DFT results

ZnAgY in P6_3/mmc, #194 by DFT-r2SCAN => electric field gradient V_zz at Y -2.07 ×10²¹ V/m², quadrupole asymmetry parameter for yttrium 0.00, electric field gradient V_zz at Ag 14.3 ×10²¹ V/m², quadrupole asymmetry parameter for silver 0.00, electric field gradient V_zz at Zn 9.29 ×10²¹ V/m², quadrupole asymmetry parameter for zinc 0.00
lead(II) titanate in P2/c, #13 by DFT-r2SCAN => electric field gradient V_zz at Pb -31.2 ×10²¹ V/m², quadrupole asymmetry parameter for lead 0.35, electric field gradient V_zz at Ti -3.21 ×10²¹ V/m², quadrupole asymmetry parameter for titanium 0.59, Ti quadrupolar coupling constant C_Q (absolute value) 19.2 MHz, Ti NQR frequency ν_NQR (highest line) 3.96 MHz
La2MgHfO6 in R-3 by DFT-r2SCAN => electric field gradient V_zz at O 2.28 ×10²¹ V/m², quadrupole asymmetry parameter for oxygen 0.49, O quadrupolar coupling constant C_Q (absolute value) 1.41 MHz, O NQR frequency ν_NQR (highest line) 0.405 MHz
C12H11NO3S2 in P2_1, #4 by r²SCAN+rVV10 => electric field gradient V_zz at N -11.4 ×10²¹ V/m², quadrupole asymmetry parameter for nitrogen 0.94, N quadrupolar coupling constant C_Q (absolute value) 5.62 MHz, N NQR frequency ν_NQR (highest line) 5.53 MHz
Ga4Pd6Ca in P-6m2, #187 by DFT-r2SCAN => electric field gradient V_zz at Ca -1.39 ×10²¹ V/m², quadrupole asymmetry parameter for calcium 0.00, Ca quadrupolar coupling constant C_Q (absolute value) 1.38 MHz, Ca NQR frequency ν_NQR (highest line) 0.295 MHz
CuMn2Hf3 in P4/mmm, #123 by DFT-r2SCAN => electric field gradient V_zz at Mn -0.20 ×10²¹ V/m², quadrupole asymmetry parameter for manganese 0.00, Mn quadrupolar coupling constant C_Q (absolute value) 1.59 MHz, Mn NQR frequency ν_NQR (highest line) 0.476 MHz, electric field gradient V_zz at Cu -1.24 ×10²¹ V/m², quadrupole asymmetry parameter for copper 0.00
Ga2Sr3Si4 in C2/m, #12 by DFT-r2SCAN => electric field gradient V_zz at Ga 6.27 ×10²¹ V/m², quadrupole asymmetry parameter for gallium 0.99, Ga quadrupolar coupling constant C_Q (absolute value) 25.9 MHz, Ga NQR frequency ν_NQR (highest line) 14.9 MHz
NpS2I2 in C2/m, #12 by r²SCAN+rVV10 => electric field gradient V_zz at I -15.1 ×10²¹ V/m², quadrupole asymmetry parameter for iodine 0.61, I quadrupolar coupling constant C_Q (absolute value) 250 MHz, I NQR frequency ν_NQR (highest line) 70.7 MHz
Ca4MgAg in F-43m by DFT-r2SCAN => electric field gradient V_zz at Mg -0.35 ×10²¹ V/m², quadrupole asymmetry parameter for magnesium 0.00, Mg quadrupolar coupling constant C_Q (absolute value) 1.68 MHz, Mg NQR frequency ν_NQR (highest line) 0.504 MHz, electric field gradient V_zz at Ag 6.04 ×10²¹ V/m², quadrupole asymmetry parameter for silver 0.00
TiMn3Ag3S8 in R-3m, #166 by DFT-r2SCAN => electric field gradient V_zz at Ag -2.72 ×10²¹ V/m², quadrupole asymmetry parameter for silver 0.25, electric field gradient V_zz at Mn -0.65 ×10²¹ V/m², quadrupole asymmetry parameter for manganese 0.32, Mn quadrupolar coupling constant C_Q (absolute value) 5.16 MHz, Mn NQR frequency ν_NQR (highest line) 1.52 MHz
Mo2NdSbO9 in C2/c, #15 by DFT-r2SCAN => electric field gradient V_zz at Sb -40.1 ×10²¹ V/m², quadrupole asymmetry parameter for antimony 0.04, Sb quadrupolar coupling constant C_Q (absolute value) 526 MHz, Sb NQR frequency ν_NQR (highest line) 158 MHz
(H3O)Br·H2O in P21/c by r²SCAN+rVV10 => electric field gradient V_zz at Br 5.66 ×10²¹ V/m², quadrupole asymmetry parameter for bromine 0.52, Br quadrupolar coupling constant C_Q (absolute value) 42.2 MHz, Br NQR frequency ν_NQR (highest line) 22.0 MHz
LaYMg in Cmcm by DFT-r2SCAN => electric field gradient V_zz at La -7.88 ×10²¹ V/m², quadrupole asymmetry parameter for lanthanum 0.54, La quadrupolar coupling constant C_Q (absolute value) 39.3 MHz, La NQR frequency ν_NQR (highest line) 8.16 MHz, electric field gradient V_zz at Y -2.63 ×10²¹ V/m², quadrupole asymmetry parameter for yttrium 0.84
ThWO7Te in P2_1/c, #14 by DFT-r2SCAN => electric field gradient V_zz at Te -52.3 ×10²¹ V/m², quadrupole asymmetry parameter for tellurium 0.21
Bi2AlTe2BrCl4 in C2/c by r²SCAN+rVV10 => electric field gradient V_zz at Al 0.76 ×10²¹ V/m², quadrupole asymmetry parameter for aluminum 0.73, Al quadrupolar coupling constant C_Q (absolute value) 2.70 MHz, Al NQR frequency ν_NQR (highest line) 0.745 MHz
CrBaNaF6 in P312, #149 by r²SCAN+U => electric field gradient V_zz at F 7.71 ×10²¹ V/m², quadrupole asymmetry parameter for fluorine 0.14
monoclinic BiBa2SbO6 by DFT-r2SCAN => electric field gradient V_zz at Ba -3.91 ×10²¹ V/m², quadrupole asymmetry parameter for barium 0.67, Ba quadrupolar coupling constant C_Q (absolute value) 22.3 MHz, Ba NQR frequency ν_NQR (highest line) 11.9 MHz, electric field gradient V_zz at Bi -0.72 ×10²¹ V/m², quadrupole asymmetry parameter for bismuth 0.40
TiNaCsO3 in Cmcm, #63 by DFT-r2SCAN => electric field gradient V_zz at Cs 12.2 ×10²¹ V/m², quadrupole asymmetry parameter for cesium 0.10, Cs quadrupolar coupling constant C_Q (absolute value) 1.01 MHz, Cs NQR frequency ν_NQR (highest line) 0.217 MHz, electric field gradient V_zz at Na -1.05 ×10²¹ V/m², quadrupole asymmetry parameter for sodium 0.65
Cr3CsSe3 in P6_3/m, #176 by DFT-r2SCAN => electric field gradient V_zz at Cs 6.05 ×10²¹ V/m², quadrupole asymmetry parameter for cesium 0.00, Cs quadrupolar coupling constant C_Q (absolute value) 0.502 MHz, Cs NQR frequency ν_NQR (highest line) 0.107 MHz, electric field gradient V_zz at Cr 2.71 ×10²¹ V/m², quadrupole asymmetry parameter for chromium 0.87
NiSr2As2 in C2/m, #12 by DFT-r2SCAN => electric field gradient V_zz at Ni 1.91 ×10²¹ V/m², quadrupole asymmetry parameter for nickel 0.99, Ni quadrupolar coupling constant C_Q (absolute value) 7.50 MHz, Ni NQR frequency ν_NQR (highest line) 4.32 MHz
BiIn2Ag2 in P4/mbm, #127 by DFT-r2SCAN => electric field gradient V_zz at Ag -2.70 ×10²¹ V/m², quadrupole asymmetry parameter for silver 0.89, electric field gradient V_zz at In 9.09 ×10²¹ V/m², quadrupole asymmetry parameter for indium 0.91, In quadrupolar coupling constant C_Q (absolute value) 170 MHz, In NQR frequency ν_NQR (highest line) 26.3 MHz
CaAsS3 in P2_1/c, #14 by DFT-r2SCAN => electric field gradient V_zz at Ca -1.60 ×10²¹ V/m², quadrupole asymmetry parameter for calcium 0.80, Ca quadrupolar coupling constant C_Q (absolute value) 1.58 MHz, Ca NQR frequency ν_NQR (highest line) 0.316 MHz, electric field gradient V_zz at As 0.97 ×10²¹ V/m², quadrupole asymmetry parameter for arsenic 0.33
NpAuKTe3 in Cmcm, #63 by r²SCAN+rVV10 => electric field gradient V_zz at K -0.122 ×10²¹ V/m², quadrupole asymmetry parameter for potassium 0.41, K quadrupolar coupling constant C_Q (absolute value) 0.178 MHz, K NQR frequency ν_NQR (highest line) 0.091 MHz
Sn3Gd5 in P6_3/mcm, #193 by DFT-r2SCAN => electric field gradient V_zz at Sn 9.08 ×10²¹ V/m², quadrupole asymmetry parameter for tin 0.18
Ta4GeC2N in P-6m2, #187 by DFT-r2SCAN => electric field gradient V_zz at N -0.27 ×10²¹ V/m², quadrupole asymmetry parameter for nitrogen 0.00, N quadrupolar coupling constant C_Q (absolute value) 0.134 MHz, N NQR frequency ν_NQR (highest line) 0.101 MHz
Zr4Hf3ScN8 in R-3m, #166 by DFT-r2SCAN => electric field gradient V_zz at Sc 0.26 ×10²¹ V/m², quadrupole asymmetry parameter for scandium 0.00, Sc quadrupolar coupling constant C_Q (absolute value) 1.39 MHz, Sc NQR frequency ν_NQR (highest line) 0.298 MHz, electric field gradient V_zz at Hf 2.09 ×10²¹ V/m², quadrupole asymmetry parameter for hafnium 0.46
UCsO3 in Pm-3m, #221 by r²SCAN+U => electric field gradient V_zz at Cs 0.00 ×10²¹ V/m², electric field gradient V_zz at U 0.00 ×10²¹ V/m², electric field gradient V_zz at O 2.60 ×10²¹ V/m², quadrupole asymmetry parameter for oxygen 0.00, O quadrupolar coupling constant C_Q (absolute value) 1.61 MHz, O NQR frequency ν_NQR (highest line) 0.482 MHz
Ga3Zn2Sc in Cmmm, #65 by DFT-r2SCAN => electric field gradient V_zz at Sc -0.51 ×10²¹ V/m², quadrupole asymmetry parameter for scandium 0.51, Sc quadrupolar coupling constant C_Q (absolute value) 2.73 MHz, Sc NQR frequency ν_NQR (highest line) 0.570 MHz, electric field gradient V_zz at Zn 0.76 ×10²¹ V/m², quadrupole asymmetry parameter for zinc 0.42
Mn2K4O7 in C2/m, #12 by r²SCAN+U => electric field gradient V_zz at Mn 1.40 ×10²¹ V/m², quadrupole asymmetry parameter for manganese 0.89, Mn quadrupolar coupling constant C_Q (absolute value) 11.2 MHz, Mn NQR frequency ν_NQR (highest line) 3.02 MHz
Cu2YCaGe2 in P-3m1, #164 by DFT-r2SCAN => electric field gradient V_zz at Cu 4.77 ×10²¹ V/m², quadrupole asymmetry parameter for copper 0.00, Cu quadrupolar coupling constant C_Q (absolute value) 25.4 MHz, Cu NQR frequency ν_NQR (highest line) 12.7 MHz, electric field gradient V_zz at Ge -1.45 ×10²¹ V/m², quadrupole asymmetry parameter for germanium 0.00
TaGaBa2O6 in R-3m, #166 by DFT-r2SCAN => electric field gradient V_zz at Ga 1.31 ×10²¹ V/m², quadrupole asymmetry parameter for gallium 0.00, Ga quadrupolar coupling constant C_Q (absolute value) 5.41 MHz, Ga NQR frequency ν_NQR (highest line) 2.71 MHz
FrAlS2 in C2/c by r²SCAN+rVV10 => electric field gradient V_zz at S -5.24 ×10²¹ V/m², quadrupole asymmetry parameter for sulfur 0.36, S quadrupolar coupling constant C_Q (absolute value) 8.79 MHz, S NQR frequency ν_NQR (highest line) 4.49 MHz